First-principles data

formula & case & method & exfoliation energy in HSE06+TS [meV/Å²] \\
\hline
3R-niobium(IV) sulfide & scheme: MBD-FI, parts: layers & HSE06+TS & 37.3 \\